Q: What does r2SCAN give for Pt9In2Sn (space group P4/mmm)?
A: The plasma frequency is 3.40 eV, the rms Fermi velocity is 3.28 ×10⁵ m/s, the resistivity times mean free path is 15.2 ×10⁻¹⁶ Ω m², the lowest plasma frequency is 3.16 eV, the highest plasma frequency is 3.51 eV and the resistivity times mean free path along best axis is 14.3 ×10⁻¹⁶ Ω m².

Task: estimate the r2SCAN result for ordered Ba0.5Sr0.5Zn5 (space group Pmmm, #47).
Answer: plasma frequency 5.07 eV, rms Fermi velocity 7.24 ×10⁵ m/s, resistivity times mean free path 15.0 ×10⁻¹⁶ Ω m², lowest plasma frequency 4.15 eV, highest plasma frequency 6.17 eV and resistivity times mean free path along best axis 10.7 ×10⁻¹⁶ Ω m²

Task: estimate the r2SCAN+U result for AlCrGeO6 (space group P4_2nm, #102).
Answer: plasma frequency 0.70 eV, rms Fermi velocity 1.51 ×10⁵ m/s, resistivity times mean free path 155 ×10⁻¹⁶ Ω m², lowest plasma frequency 0.68 eV, highest plasma frequency 0.71 eV and resistivity times mean free path along best axis 154 ×10⁻¹⁶ Ω m²

Task: estimate the r2SCAN+rVV10 result for Ta7Te12 (space group C2/m, #12).
Answer: plasma frequency 2.10 eV, rms Fermi velocity 3.19 ×10⁵ m/s, resistivity times mean free path 36.6 ×10⁻¹⁶ Ω m², lowest plasma frequency 1.14 eV, highest plasma frequency 2.44 eV and resistivity times mean free path along best axis 26.6 ×10⁻¹⁶ Ω m²

Q: What does r2SCAN give for Sr4IrGa (space group C2/c, #15)?
A: The plasma frequency is 1.88 eV, the rms Fermi velocity is 3.70 ×10⁵ m/s, the resistivity times mean free path is 56.2 ×10⁻¹⁶ Ω m², the lowest plasma frequency is 1.54 eV, the highest plasma frequency is 2.34 eV and the resistivity times mean free path along best axis is 40.5 ×10⁻¹⁶ Ω m².

Task: estimate the r2SCAN result for PdS2 (space group Pnnm, #58).
Answer: plasma frequency 4.45 eV, rms Fermi velocity 5.40 ×10⁵ m/s, resistivity times mean free path 14.7 ×10⁻¹⁶ Ω m², lowest plasma frequency 4.06 eV, highest plasma frequency 4.92 eV and resistivity times mean free path along best axis 11.7 ×10⁻¹⁶ Ω m²

Q: What does r2SCAN give for Pd3Au3Al2 (space group P-62m)?
A: The plasma frequency is 6.18 eV, the rms Fermi velocity is 7.59 ×10⁵ m/s, the resistivity times mean free path is 10.6 ×10⁻¹⁶ Ω m², the lowest plasma frequency is 5.96 eV, the highest plasma frequency is 6.29 eV and the resistivity times mean free path along best axis is 9.43 ×10⁻¹⁶ Ω m².

Q: What does r2SCAN give for LaOs2Si2 (space group I4/mmm, #139)?
A: The plasma frequency is 4.23 eV, the rms Fermi velocity is 5.49 ×10⁵ m/s, the resistivity times mean free path is 16.2 ×10⁻¹⁶ Ω m², the lowest plasma frequency is 3.42 eV, the highest plasma frequency is 5.49 eV and the resistivity times mean free path along best axis is 9.98 ×10⁻¹⁶ Ω m².

Q: What does r2SCAN give for MgAg5Ga2 (space group I4/mmm, #139)?
A: The plasma frequency is 7.84 eV, the rms Fermi velocity is 11.8 ×10⁵ m/s, the resistivity times mean free path is 9.70 ×10⁻¹⁶ Ω m², the lowest plasma frequency is 7.61 eV, the highest plasma frequency is 8.28 eV and the resistivity times mean free path along best axis is 8.90 ×10⁻¹⁶ Ω m².

Task: estimate the r2SCAN result for Y3Zn3Al (space group C2/m, #12).
Answer: plasma frequency 2.60 eV, rms Fermi velocity 2.67 ×10⁵ m/s, resistivity times mean free path 21.2 ×10⁻¹⁶ Ω m², lowest plasma frequency 2.11 eV, highest plasma frequency 3.07 eV and resistivity times mean free path along best axis 16.4 ×10⁻¹⁶ Ω m²

Q: What does r2SCAN give for Ba4EuPd3O12 (space group C2/m, #12)?
A: The plasma frequency is 0.27 eV, the rms Fermi velocity is 0.71 ×10⁵ m/s, the resistivity times mean free path is 520 ×10⁻¹⁶ Ω m², the lowest plasma frequency is 0.18 eV, the highest plasma frequency is 0.38 eV and the resistivity times mean free path along best axis is 301 ×10⁻¹⁶ Ω m².

Q: What does r2SCAN give for Hf3Mn2Al (space group P4/mmm)?
A: The plasma frequency is 3.34 eV, the rms Fermi velocity is 3.77 ×10⁵ m/s, the resistivity times mean free path is 19.5 ×10⁻¹⁶ Ω m², the lowest plasma frequency is 2.34 eV, the highest plasma frequency is 3.74 eV and the resistivity times mean free path along best axis is 15.4 ×10⁻¹⁶ Ω m².

Q: What does r2SCAN give for Mn2NiAuN (space group P4/mmm)?
A: The plasma frequency is 3.27 eV, the rms Fermi velocity is 3.60 ×10⁵ m/s, the resistivity times mean free path is 17.6 ×10⁻¹⁶ Ω m², the lowest plasma frequency is 2.09 eV, the highest plasma frequency is 3.72 eV and the resistivity times mean free path along best axis is 13.6 ×10⁻¹⁶ Ω m².

Q: What does r2SCAN give for La5Rh2Sn (space group I4/mcm, #140)?
A: The plasma frequency is 2.07 eV, the rms Fermi velocity is 2.48 ×10⁵ m/s, the resistivity times mean free path is 31.7 ×10⁻¹⁶ Ω m², the lowest plasma frequency is 1.61 eV, the highest plasma frequency is 2.27 eV and the resistivity times mean free path along best axis is 27.5 ×10⁻¹⁶ Ω m².

Q: What does r2SCAN give for Ti2Pd2Zn (space group P4/mbm)?
A: The plasma frequency is 3.43 eV, the rms Fermi velocity is 3.77 ×10⁵ m/s, the resistivity times mean free path is 16.5 ×10⁻¹⁶ Ω m², the lowest plasma frequency is 2.60 eV, the highest plasma frequency is 4.66 eV and the resistivity times mean free path along best axis is 9.51 ×10⁻¹⁶ Ω m².

Task: estimate the r2SCAN result for Nb2Ru5Si (space group Pbam, #55).
Answer: plasma frequency 3.50 eV, rms Fermi velocity 3.58 ×10⁵ m/s, resistivity times mean free path 15.2 ×10⁻¹⁶ Ω m², lowest plasma frequency 2.80 eV, highest plasma frequency 3.85 eV and resistivity times mean free path along best axis 11.6 ×10⁻¹⁶ Ω m²